- tetragonal FeSbO<sub>4</sub> (No. 109): HSE06 calculated bandgap energy 2.9 eV
- orthorhombic MnPdCu<sub>2</sub> (No. 59): r2SCAN calculated bandgap energy 0.0 eV
- monoclinic HfZrFe<sub>2</sub>Cu (No. 9): HSE06 calculated bandgap energy 0.0 eV
- orthorhombic Sc<sub>9</sub>Zr<sub>4</sub>In<sub>11</sub> (No. 65): r2SCAN calculated bandgap energy 0.0 eV
- InI (Cmcm), on the r2SCAN+rVV10 structure: G0W0 from PBE calculated bandgap energy 1.8 eV
- orthorhombic RbV(HPO<sub>3</sub>)<sub>2</sub> (No. 36): r2SCAN+U calculated bandgap energy 1.3 eV
- cubic Rh<sub>3</sub>Bi (No. 221): r2SCAN calculated bandgap energy 0.0 eV
- orthorhombic Ag<sub>3</sub>CuIn (No. 62): LDA calculated bandgap energy 0.0 eV